Computed values

Formula  Space group  Method  Remark  Result
Mg2ZnS3  P-3m1  SCAN+rVV10  -  unit cell volume (6 atoms) 101.3 Å³
SnGe  P-6m2  HISS  -  volume of the unit cell 225.0 Å³; number of formula units Z 4; volume per atom 28.12 Å³
LiNbO3-type ZnTiO3  R3c, no. 161  PET-MAD-S 1.6 (machine-learned potential)  -  unit cell volume (hexagonal axes, Z = 6) 307.7 Å³; volume per atom 10.26 Å³
YBe2Si2  P4/nmm  DFT (r2SCAN)  -  unit cell volume 144.5 Å³; number of atoms in the cell 10
Ti4AlC2S  P-6m2, no. 187  WC  -  unit-cell volume (Z = 1) 104.3 Å³
HfZrN2  P-3m1  AM05  -  volume of the conventional unit cell (8 atoms) 92.18 Å³
PbHgSeTe  P-6m2, no. 187  optB88-vdW  -  unit cell volume 322.0 Å³; number of atoms in the cell 8; volume per atom 40.26 Å³
Cd5Se3Te2  R3m, no. 160  MACE-MPA-0 (machine-learned potential)  -  unit cell volume (hexagonal axes) 983.8 Å³; number of formula units Z 3
LaBiO2I2  Pmma, no. 51  r2SCAN+D4  -  cell volume (Z = 2) 310.8 Å³
TaHf5C4Si2  P-3m1, no. 164  PET-OMat-S (machine-learned potential)  -  unit cell volume 171.9 Å³; number of atoms in the cell 12; volume per atom 14.32 Å³
Ca2Y6Ga3Si  I4mm, no. 107  SevenNet-l3i5 (machine-learned potential)  doubtful: it relaxed to a cell whose proportions differ from the given one's by over 8%  unit cell volume (24 atoms) 647.5 Å³
Sr2Pt4As2P  I-4m2, no. 119  DFT (r2SCAN)  -  volume of the unit cell (Z = 2) 358.2 Å³
La5As4P  I4/mmm, no. 139  DFT (r2SCAN)  -  unit cell volume 587.8 Å³; number of formula units Z 2
Cs2PdBr4  I4/mmm, no. 139  DFT (r2SCAN)  -  unit cell volume 602.7 Å³; number of atoms in the cell 14
Cs5ClI4  Immm, no. 71  DFT (r2SCAN)  -  unit cell volume 1113 Å³; number of formula units Z 2; volume per atom 55.67 Å³
YRuIn4  Pmma  DFT (r2SCAN)  -  unit cell volume (Z = 2) 270.4 Å³
CeNiAs2  P4/nmm, no. 129  DFT (PBEsol)  -  cell volume V (8 atoms) 146.1 Å³
Cd2SSe  P3m1, no. 156  DFT-LDA  -  volume of the unit cell 103.8 Å³; number of formula units Z 1
Bi2NiMnO6  C2/c  r2SCAN+U  -  conventional cell volume 469.6 Å³; number of atoms in the cell 40; volume per atom 11.74 Å³
Ta2Nb2VMoN6  P-6, no. 174  DFT (r2SCAN)  -  cell volume 131.9 Å³; number of atoms in the cell 12
Zn2SSe  R-3m  SevenNet-0 (machine-learned potential)  -  volume of the conventional unit cell (hexagonal axes) 432.2 Å³; number of formula units Z 6
Mg3ZnO4  Pmmm, no. 47  AM05  -  volume of the conventional unit cell 76.11 Å³; number of atoms in the cell 8
AgMg2InSe4  Cm  DFT (r2SCAN)  -  conventional cell volume (16 atoms) 434.1 Å³
NaLi2VO3  P42/mnm, no. 136  PBE+U  -  cell volume V 341.0 Å³; number of atoms in the cell 28